Computed values

HISS run on HfNiRhIn (space group F-43m, cubic) finished: unit cell volume (16 atoms) = 254.5 Å³
SevenNet-l3i5 (machine-learned potential) run on FeCo4Pt6Mn (space group Pmm2, orthorhombic) finished: unit cell volume (Z = 1) = 162.7 Å³
r2SCAN+D3(BJ)-ATM run on Y4SeO2 (space group R-3m, rhombohedral) finished: unit cell volume (hexagonal axes) = 407.4 Å³, number of atoms in the cell = 21
r2SCAN+rVV10 run on Au3AsS3 (space group P-43m) finished: unit cell volume = 866.3 Å³, number of atoms in the cell = 28
PET-OMat-S (machine-learned potential) run on SrNiIrSn2 (space group P4/nmm) finished: unit cell volume = 222.0 Å³, number of atoms in the cell = 10, volume per atom = 22.20 Å³
DFT (PBEsol) run on Au2SnSTe2 (space group P3m1, trigonal) finished: unit cell volume = 138.3 Å³, number of atoms in the cell = 6
r2SCAN+U run on ZrV2O6 (space group Pca21, orthorhombic) finished: unit cell volume = 370.8 Å³, number of formula units Z = 4
DFT (r2SCAN) run on RbNa2TaSe4 (space group I-42m) finished: unit cell volume = 510.1 Å³, number of formula units Z = 2, volume per atom = 31.88 Å³
DFT (r2SCAN) run on Sc3Te2Se (space group R-3m) finished: unit cell volume (hexagonal axes) = 423.5 Å³, number of formula units Z = 3
DFT (r2SCAN) run on LaPtGe2 (space group Immm, orthorhombic) finished: unit cell volume = 668.2 Å³, number of atoms in the cell = 32, volume per atom = 20.88 Å³
DFT (r2SCAN) run on Sn3Si (space group P-4m2, tetragonal) finished: unit cell volume = 124.7 Å³, number of atoms in the cell = 4, volume per atom = 31.16 Å³
Vashishta (force field) run on InP finished: unit cell volume = 202.1 Å³, number of atoms in the cell = 8, volume per atom = 25.26 Å³
DFT (r2SCAN) run on rocksalt HfN (space group Fm-3m, cubic) finished: unit cell volume (8 atoms) = 92.69 Å³
r2SCAN+rVV10 run on CaMgCo2Si2 (space group P4/nmm, tetragonal) finished: unit cell volume (Z = 2) = 200.2 Å³
B3PW91 run on Al4BNP4 (space group R3m, rhombohedral) finished: unit cell volume (hexagonal axes) = 495.5 Å³, number of formula units Z = 3, volume per atom = 16.52 Å³
hybrid DFT (HSE06) run on In2S15 (space group R3) finished: unit cell volume (hexagonal axes, Z = 3) = 1578 Å³
TM run on Zr6HfAl (space group P-6m2, hexagonal) finished: unit cell volume = 175.2 Å³, number of atoms in the cell = 8
DFT (r2SCAN) run on Ba3SnIr2O9 (space group P63/mmc) finished: unit cell volume (Z = 2) = 414.3 Å³
hybrid DFT (HSE06) run on LuWO4 (space group P2/c, monoclinic) finished: unit cell volume = 141.6 Å³, number of atoms in the cell = 12
DFT (r2SCAN) run on palmierite-type Sr3V2O8 finished: unit cell volume (hexagonal axes, Z = 3) = 551.3 Å³
SCAN run on c-Zr3N4 (space group I-43d) finished: unit cell volume = 310.2 Å³, number of atoms in the cell = 28, volume per atom = 11.08 Å³
hybrid DFT (HSE06) run on ScAsO3 (space group R3m) finished: unit cell volume (hexagonal axes, 15 atoms) = 219.6 Å³, volume per atom = 14.64 Å³
DFT (PBE) run on GaAlO3 (space group R-3c, rhombohedral) finished: unit cell volume (hexagonal axes) = 285.7 Å³, number of formula units Z = 6, volume per atom = 9.524 Å³
DFT (r2SCAN) run on ScTi5Fe4Cu2 (space group I4/mmm, tetragonal) finished: unit cell volume = 326.7 Å³, number of formula units Z = 2